First-principles data

When InAuRhY (space group Pmmm) is calculated with rev-vdW-DF2, the density of states within about 0.2 eV of the Fermi level is 0.496 states/eV per atom and the mean Fermi velocity is 5.994 10⁵ m/s.

When MgLuCu3Ag (space group R3m) is calculated with PET-OMAD-S (machine-learned potential), the shear modulus (Hill average) is 44.49 GPa, the Young's modulus (Hill average) is 116.1 GPa, the elastic constant C11 is 163.0 GPa, the elastic constant C12 is 65.65 GPa, the elastic constant C13 is 67.91 GPa and the elastic constant C33 is 164.8 GPa.

When BiSb5WO12 (space group P1) is calculated with GGA-PBEsol, the static dielectric constant is 28.1.

When Nb3SeBr7 (space group P3m1) (at 300 kelvin) is calculated with r2SCAN+rVV10, the median speed (heat carriers along the worst direction) is 1.2 km/s and the median lifetime (heat carriers along the worst direction) is 28 ps.

We ran r2SCAN with spin–orbit coupling on MgCaSrAsP (space group Cmc21) and found that its undoped conductivity over relaxation time (900 K) is 0.00068 ×10¹⁸ per Ω m s.

When Ba3Pu2MoO9 (space group Pc) is calculated with r2SCAN+U, the other spins edge below the valence band top is 0.45 eV and the other spins edge above the conduction band bottom is 0.11 eV.

We ran HSE06 with spin–orbit coupling on electron transport in Ta2Bi2BaO9 (space group I4/mmm) and found that its Seebeck coefficient at 300 K (doping 1e+18 per cm³) is -534 μV/K, its Seebeck coefficient at 300 K (doping 1e+19 per cm³) is -338 μV/K, its Seebeck coefficient at 300 K (doping 1e+20 per cm³) is -162 μV/K and its Seebeck coefficient at 300 K (doping 1e+21 per cm³) is -28 μV/K.

When Sn4Ge7C5 (space group Pm) is calculated with vdW-DF-C09, the density of states within about 0.4 eV of the Fermi level is 0.270 states/eV per atom.

When a P-on-S substitution in greenockite (CdS) is calculated with HSE, the transition level above valence band (+3/+1) is 0.50 eV, the transition level below conduction band (+3/+1) is 1.73 eV, the transition level above valence band (+1/0) is 0.63 eV, the transition level below conduction band (+1/0) is 1.60 eV, the transition level above valence band (0/-1) is 0.83 eV and the transition level below conduction band (0/-1) is 1.40 eV. As measured, CdS (P63mc) has a defect level above the valence band of 600 meV, or 0.6 eV (for P, acceptor) and a defect level above the valence band of 600 meV (for P, acceptor, deeper of two listed levels).

We ran r2SCAN+rVV10 on SbICl4 (space group P1) and found that its hole mass (along a) is 0.16 m_e and its hole mass (at 6° from the normal to the ab plane) is 25 m_e.

When SnHgCs2Se2S2 (space group C2/c) is calculated with r²SCAN, the density is 4.84 g/cm³, the energy above competing phases is 9 meV/atom and the cohesive energy is 2.92 eV/atom.

We ran r2SCAN+rVV10 on the SrSiAs2(211) surface (space group I-42d) and found that its surface energy is 0.83 J/m2.

We ran r²SCAN on AlZn3CuPt9Ni2 (space group P4/mmm) and found that its largest atomic moment is 1.08 μB, its magnetisation is 0.00 T, its size of the spin polarisation at Fermi level is 0.00 % and its lead of parallel spins over the best other order is -26 meV per magnetic atom.

When TcLa4Cl5 (space group C2/m) is calculated with r2SCAN+rVV10, the states at the Fermi level per eV per atom of its element (La 5d) is 0.51, the states at the Fermi level per eV per atom of its element (La 4f) is 0.057, the states at the Fermi level per eV per atom of its element (Tc 4d) is 0.51 and the states at the Fermi level per eV per atom of its element (Cl 3p) is 0.015.

When Sr4AgAuN2 (space group Amm2) is calculated with r²SCAN, the plasma frequency is 0.58 eV, the rms Fermi velocity is 3.11 ×10⁵ m/s, the resistivity times mean free path is 516 ×10⁻¹⁶ Ω m², the lowest plasma frequency is 0.09 eV, the highest plasma frequency is 0.81 eV and the resistivity times mean free path along best axis is 281 ×10⁻¹⁶ Ω m².

We ran r2SCAN with spin–orbit coupling on PdRb2I2Br4 (space group I4/mmm) and found that its valence spin splitting is 0.00 meV, its valence spin splitting coefficient α is 0.00 eV Å, its conduction spin splitting is 0.00 meV and its conduction spin splitting coefficient α is 0.00 eV Å.